Computed values

SrNi4O8 (R-3m, #166) was studied in SCAN+rVV10 (remark: other calculations of this phase find no net moment), where its total magnetic moment equals 1.91 μB/formula unit.
Sr2CoWO6 (strontium cobalt tungstate) (Fm-3m, #225) was studied in HSEsol (remark: another spin order may be lower), where its magnetic moment equals 3.0 μB/formula unit.
NaTi2O4 (Fd-3m, #227) was studied in r2SCAN meta-GGA, where its magnetic moment equals 0.74 μB per formula unit.
schafarzikite-type CoSb2O4 was studied in r2SCAN meta-GGA (remark: other calculations of this phase find no net moment), where its total magnetic moment equals 3.00 μB per formula unit.
Within r2SCAN+U, MnScF5 (C2/c, #15) is found to have a total magnetic moment of 0.00 μB per formula unit.
ZrTiVSe6 (Cm, #8) was studied in PBEsol+SOC (remark: another spin order may be lower), where its net moment equals 1.18 μB/formula unit.
Cs2ErInBr2Cl4 (P4/mnc, #128) was studied in r2SCAN+rVV10 (remark: 4f moments left out), where its net moment equals 0.00 μB/formula unit.
MoTeSe (Pnma, #62) was studied in r2SCAN+rVV10, where its total spin moment equals 0.00 μB/formula unit.
Ba3SrFe2Se9 (P3m1) was studied in HSE12s (remark: not the ground state), where its magnetic moment per formula unit equals 0.20 μB.
YFe8Co4 (I4/mmm, #139) was studied in r2SCAN meta-GGA, where its net magnetic moment equals 28.5 μB per formula unit.
Within r2SCAN meta-GGA, YNi4Pd (F-43m) is found to have a total magnetic moment per formula unit of 1.9 μB.
Within DFT (PBEsol), LiCoF4 (Cmmm) (remark: not the ground state) is found to have a magnetic moment of 0.00 μB per formula unit.
AuTaO4 (C2/c, #15) was studied in r2SCAN+rVV10, where its magnetic moment per formula unit equals 0.00 μB.
Within r2SCAN+rVV10, NaMnO2 (sodium manganese dioxide) (Cmcm, #63) is found to have a total spin moment of 0.00 μB/formula unit.
Within r2SCAN meta-GGA, TiO2 (titanium dioxide) (P-3m1, #164) is found to have a net magnetic moment of 0.00 μB per formula unit.
Ba2LaRuO6 (P-1) was studied in r2SCAN+rVV10 (remark: another spin order may be lower), where its magnetic moment equals 3.0 μB per formula unit.
CsZr2As3 (R-3m, #166) was studied in r2SCAN meta-GGA, where its net moment m per formula unit equals 0.00 Bohr magnetons.
Within r2SCAN meta-GGA, Sr2ScSbO6 (P21/c) is found to have a total spin moment of 0.00 μB per formula unit.
Within rev-vdW-DF2, MnS2 (manganese disulfide) (P-3m1, #164) (remark: other calculations of this phase find no net moment) is found to have a net magnetic moment of 2.81 μB per formula unit.
Within r2SCAN meta-GGA, MnPaSeS2 (P2_1/m, #11) is found to have a magnetic moment per formula unit of 0.00 μB.
HgAl2O4 (Fd-3m, #227) was studied in HSEsol, where its net moment per formula unit equals 0.00 μB.
Within DFT-LDA, CuSnO2 (I4mm, #107) (remark: doubtful) is found to have a net moment of 0.00 μB/formula unit.
La4AlSnO (Cmcm) was studied in r2SCAN meta-GGA, where its magnetic moment equals 0.59 μB per formula unit.
CuAg3Au3Ga2 (P-62m) was studied in r2SCAN meta-GGA, where its magnetic moment equals 0.00 μB/formula unit.
MnNiPt6 (I4/mmm, #139) was studied in DFT (PBEsol) (remark: another spin order may be lower), where its total spin moment equals 4.69 μB/formula unit.
Within DFT-LDA, VPt7 (Fm-3m, #225) (remark: doubtful; another spin order may be lower) is found to have a net moment m per formula unit of 1.11 Bohr magnetons.
Sn3Te4 (R-3m) was studied in optB86b-vdW, where its total spin moment equals 0.00 μB per formula unit.
NiCo2O2(BO3) (P2/m, #10) was studied in r2SCAN meta-GGA, where its total spin moment per formula unit equals 1.00 μB.
Within r2SCAN+rVV10, LaI2 (lanthanum diiodide) (C2/m, #12) is found to have a total spin moment of 0.00 μB/formula unit.
WCo2 (Fd-3m) was studied in vdW-DF-cx, where its total magnetic moment per formula unit equals 0.00 μB.
Pd6Co (C2/m, #12) was studied in HSE06 hybrid DFT (remark: another spin order may be lower), where its net moment per formula unit equals 4.43 μB.
Mn3PdN (P-4m2, #115) was studied in r2SCAN meta-GGA, where its magnetic moment per formula unit equals 0.00 μB.